LAK run on Ba16Sr16Mg15SiP32 (Cm) finished: unit cell volume (Z = 2) = 4682 Å³
DFT-r2SCAN run on Sc₂S₂O₆ClF (Pm) finished: unit cell volume (Z = 1) = 192.8 Å³, volume per atom = 16.07 Å³
MS1 run on CsZnCdBO₃Cl₂ (R3) finished: cell volume (hexagonal axes, 27 atoms) = 689.3 Å³
DFT (LDA) run on TaRhPt₂ (P4/mmm) finished: cell volume (Z = 1) = 58.80 Å³
r²SCAN+rVV10+SOC run on Cu2AgSn (P-6m2) finished: unit-cell volume (4 atoms) = 69.71 Å³
r²SCAN+D3(BJ) run on C₆H₁₈Si₂S (C2/c) finished: cell volume (108 atoms) = 1070 Å³
r²SCAN+rVV10 run on Cs₃KCl₄ (P4/mmm) finished: conventional cell volume (8 atoms) = 258.0 Å³, volume per atom = 32.25 Å³
GFN1-xTB (tight binding) run on IrCo₂Ni₂Si₁₀ (R3m) (remark: doubtful: it relaxed to a cell whose proportions differ from the given one's by over 8%) finished: cell volume V (hexagonal axes) = 686.4 Å³, number of formula units Z = 3, volume per atom = 15.25 Å³
DFT-r2SCAN run on LaY3 (R-3m) finished: volume of the unit cell (hexagonal axes) = 1260 Å³, number of formula units Z = 9, volume per atom = 34.99 Å³
DFT-PBEsol run on Ge₇Si (P-4m2) finished: unit cell volume = 179.1 Å³, number of formula units Z = 1
DFT-r2SCAN run on SmCoSb₂ (P4/nmm) finished: cell volume = 184.2 Å³, number of formula units Z = 2
r²SCAN+rVV10 run on SrNiO₂ (Cmcm) finished: cell volume (16 atoms) = 217.9 Å³, volume per atom = 13.62 Å³
PBE+D3(BJ) run on Mo₃Se₂S₄ (P1) finished: unit cell volume = 162.7 Å³, number of atoms in the cell = 9, volume per atom = 18.08 Å³
DFT-PBEsol run on Pb₃SnTeSSe₂ (C2/m) finished: conventional cell volume = 907.9 Å³, number of formula units Z = 4, volume per atom = 28.37 Å³
DFT-r2SCAN run on La₃CuGeS₇ (P6₃) finished: volume of the unit cell (Z = 2) = 550.5 Å³
DFT-HSE06 run on InTa7O19 (P-6c2) finished: unit-cell volume (Z = 2) = 661.0 Å³
GFN1-xTB (tight binding) run on NbW₂MoSe₈ (Pmm2) finished: unit cell volume = 223.8 Å³, number of atoms in the cell = 12
DFT-r2SCAN run on Zr₂Ru₅B₄ (Pbam) finished: cell volume V (22 atoms) = 261.6 Å³, volume per atom = 11.89 Å³
vdW-DF-C09 run on MgYAu₂Zn₂ (P-3m1) finished: volume of the conventional unit cell (Z = 1) = 109.2 Å³
DFT-PBE run on Ga2AsSb (P-4m2) finished: cell volume V = 87.25 Å³, number of formula units Z = 1, volume per atom = 21.81 Å³
DFT-PBEsol run on pyrite-type SnO2 (Pa-3) finished: unit cell volume = 134.0 Å³, number of atoms in the cell = 12, volume per atom = 11.17 Å³
optB88-vdW run on Li2PdGa (F-43m) finished: unit cell volume = 228.1 Å³, number of atoms in the cell = 16
optB88-vdW run on rock-salt tin monotelluride finished: unit-cell volume = 264.0 Å³, number of atoms in the cell = 8, volume per atom = 33.00 Å³
MACE-MPA-0 (machine-learned potential) run on Ni₂Ag₃Al₃ (P4mm) finished: cell volume (Z = 1) = 120.0 Å³, volume per atom = 15.00 Å³
DFT-r2SCAN run on SrSnO₂ (P4/nmm) finished: cell volume V (80 atoms) = 1319 Å³
r²SCAN+rVV10 run on K₂AgBSe₄ (P-1) finished: unit cell volume (Z = 2) = 415.0 Å³
DFT-PBE run on B1 yttrium monoantimonide finished: unit cell volume = 238.8 Å³, number of formula units Z = 4
DFT-PBEsol run on stannite Ag2CdGeSe4 (I-42m) finished: unit cell volume (16 atoms) = 411.1 Å³
r²SCAN+D3(BJ) run on Ta₃MoS₇Se (P3m1) finished: cell volume V = 233.0 Å³, number of atoms in the cell = 12, volume per atom = 19.42 Å³
DFT-PBEsol run on Ti2VCN2 (I4mm) finished: unit-cell volume (12 atoms) = 110.2 Å³
r²SCAN+rVV10 run on NaZnI₃ (C2/m) finished: unit-cell volume = 702.6 Å³, number of formula units Z = 4, volume per atom = 35.13 Å³
DFT-r2SCAN run on lead monotelluride (P6₃/mmc) finished: conventional cell volume = 141.7 Å³, number of formula units Z = 2